DFT results

r2SCAN gives ZrPt7Si2 [I4/mmm] a principal component of the electric field gradient at the zirconium site of -0.69 ×10²¹ V/m², an electric field gradient asymmetry η at the zirconium nucleus of 0.00, a magnitude of the Zr quadrupole coupling constant of 2.95 MHz, a highest Zr NQR frequency of 0.884 MHz and an electric field gradient asymmetry η at the silicon nucleus of 0.00.
r2SCAN+rVV10 predicts that K2SeS3 [P2_1/c] has a principal component of the electric field gradient at the selenium site of -28.3 ×10²¹ V/m² and an electric field gradient asymmetry η at the selenium nucleus of 0.09.
r2SCAN gives CaCu10Ag [Pmmm] a principal component of the electric field gradient at the calcium site of 2.37 ×10²¹ V/m², an electric field gradient asymmetry η at the calcium nucleus of 0.11, a magnitude of the Ca quadrupole coupling constant of 2.34 MHz, a highest Ca NQR frequency of 0.500 MHz, a principal component of the electric field gradient at the silver site of 4.69 ×10²¹ V/m² and an electric field gradient asymmetry η at the silver nucleus of 0.01.
r2SCAN+rVV10 gives Mg3GeTe4 [I-42m] a principal component of the electric field gradient at the germanium site of -0.154 ×10²¹ V/m², an electric field gradient asymmetry η at the germanium nucleus of 0.00, a magnitude of the Ge quadrupole coupling constant of 0.729 MHz, a highest Ge NQR frequency of 0.121 MHz, a principal component of the electric field gradient at the tellurium site of 12.0 ×10²¹ V/m² and an electric field gradient asymmetry η at the tellurium nucleus of 0.06.
r2SCAN predicts that Pd4CuSn [C2/m] has a principal component of the electric field gradient at the copper site of 2.55 ×10²¹ V/m², an electric field gradient asymmetry η at the copper nucleus of 0.43, a magnitude of the Cu quadrupole coupling constant of 13.6 MHz, a highest Cu NQR frequency of 7.00 MHz, a principal component of the electric field gradient at the tin site of -5.13 ×10²¹ V/m² and an electric field gradient asymmetry η at the tin nucleus of 0.87.
r2SCAN predicts that Rh6ZnAs4 [P-6m2] has a principal component of the electric field gradient at the zinc site of 0.98 ×10²¹ V/m², an electric field gradient asymmetry η at the zinc nucleus of 0.00, a magnitude of the Zn quadrupole coupling constant of 2.89 MHz and a highest Zn NQR frequency of 0.867 MHz.
r2SCAN predicts that Pd5Sn2 [Ibam] has a principal component of the electric field gradient at the tin site of -6.96 ×10²¹ V/m² and an electric field gradient asymmetry η at the tin nucleus of 0.27.
r2SCAN+rVV10 predicts that PdGeS3 [C2/m] has a principal component of the electric field gradient at the germanium site of -2.14 ×10²¹ V/m², an electric field gradient asymmetry η at the germanium nucleus of 0.14, a magnitude of the Ge quadrupole coupling constant of 10.1 MHz and a highest Ge NQR frequency of 1.69 MHz.
r2SCAN gives RbGd2CuS4 [Cmcm] a principal component of the electric field gradient at the rubidium site of -1.99 ×10²¹ V/m², an electric field gradient asymmetry η at the rubidium nucleus of 0.00, a magnitude of the Rb quadrupole coupling constant of 6.44 MHz, a highest Rb NQR frequency of 3.22 MHz, a principal component of the electric field gradient at the gadolinium site of 2.43 ×10²¹ V/m² and an electric field gradient asymmetry η at the gadolinium nucleus of 0.02.
r2SCAN predicts that AgCrIrO6 [P-31c] has a principal component of the electric field gradient at the oxygen site of -6.84 ×10²¹ V/m², an electric field gradient asymmetry η at the oxygen nucleus of 0.96, a magnitude of the O quadrupole coupling constant of 4.24 MHz and a highest O NQR frequency of 1.13 MHz.
r2SCAN gives Sc3Hf2TiN6 [C2/m] a principal component of the electric field gradient at the hafnium site of 1.33 ×10²¹ V/m², an electric field gradient asymmetry η at the hafnium nucleus of 0.39, a magnitude of the Hf quadrupole coupling constant of 109 MHz, a highest Hf NQR frequency of 22.9 MHz, a principal component of the electric field gradient at the titanium site of -0.64 ×10²¹ V/m² and an electric field gradient asymmetry η at the titanium nucleus of 0.75.
r2SCAN predicts that KTl2AgF8 [Pmmm] has a principal component of the electric field gradient at the potassium site of -2.96 ×10²¹ V/m², an electric field gradient asymmetry η at the potassium nucleus of 0.08, a magnitude of the K quadrupole coupling constant of 4.32 MHz, a highest K NQR frequency of 2.16 MHz, a principal component of the electric field gradient at the thallium site of 3.85 ×10²¹ V/m² and an electric field gradient asymmetry η at the thallium nucleus of 0.12.